[r2SCAN] Cd3ZnSe2Te2 (Amm2): lowest optical phonon at the zone centre (negative if imaginary) = 31.07 cm⁻¹
[r2SCAN] Sn2La6N (Fm-3m): nearest neighbours (La–N) = 2.51 Å, nearest neighbours (La–Sn) = 3.62 Å
[r2SCAN shifted to the HSE06 gap] Sr2Si2O5(OH)2·H2O (Fdd2): refractive index at 589 nm (along a) = 1.60, refractive index at 589 nm (along b) = 1.61, refractive index at 589 nm (along c) = 1.61
[r2SCANh] Cd2HgSe3 (Fdd2): formation energy = -0.63 eV/atom
[HSE06 with spin–orbit coupling] In0.75Ga0.25As0.4375P0.1875Sb0.375/InAs on GaSb(001): electron barrier from the first layer into the second = -0.295 eV, hole barrier from the first layer into the second = 0.275 eV, computed first layer's gap = 0.282 eV, computed second layer's gap = 0.263 eV
[r2SCAN+rVV10] PaBa3Na2S6 (C2/m): sizes of spin moments (with spin-orbit coupling, Pa) = 0.86 μB, net spin moment (with spin-orbit coupling) = 0.93 μB per formula unit
[HSE06] V6Li2O13 (C2/m): sizes of the largest moments within atomic spheres (V) = 0.95 μB
[r2SCAN] Sc8As3Te4S (R-3m): electrons per atom (filled shells, Sc 3d) = 1.9, band centre from the Fermi level (filled shells, Sc 3d) = -2.92 eV, electrons per atom (filled shells, As 4s) = 1.6, band centre from the Fermi level (filled shells, As 4s) = -11.63 eV, electrons per atom (filled shells, As 4p) = 4.1, band centre from the Fermi level (filled shells, As 4p) = -3.54 eV